First-principles data

Ti2VMoN2 (space group Imm2) | PBEsol+DMFT | electronic heat capacity coefficient 12.276 mJ/(mol K²)
orthorhombic CaNbO3, (100) face, 5.6 Å film | PBEsol+DMFT | electronic heat capacity coefficient 8.175 mJ/(mol K²)